Computed values

With r²SCAN, we obtain for Sm₂SiO₄Se (space group Pbcm, orthorhombic) a compression modulus of 115 GPa.